Q: What does r2SCAN give for Pd4SbAs in Cmc21?
A: The energy above hull is 31 meV/atom, the cohesive energy is 4.02 eV/atom, the states at Fermi level is 0.27 per eV per atom, the unenhanced Sommerfeld coefficient is 3.78 mJ/(mol K²), the density is 10.39 g/cm³ and the formation energy with spin-orbit coupling is -0.380 eV/atom.